First-principles data

| formula | symmetry | theory | cell volume V [Å³] | number of atoms in the cell |
|---|---|---|---|---|
| ScPtAgIn | F-43m, no. 216 | MACE-MPA-0 (machine-learned potential) | 299.9 | 16 |